Calculations on a (100) slab of BiCoO(AsO4) [P-1, triclinic] (BiO termination above O, from the bulk band edges) with r2SCAN+U yield a surface IP of 5.6 eV.